Simulation summary

With Boltzmann equation in the hybrid HSE06, with Sc's mass set to 91.2, we obtain for monoclinic scandium oxide fluoride (temperature: 300, grain: 20, mass of: Sc, mass: 91.2) a mean lattice thermal conductivity in grains of 20 nm at 300 K by the Boltzmann equation in HSE06, with one element's mass changed of 3.82 W/(m K).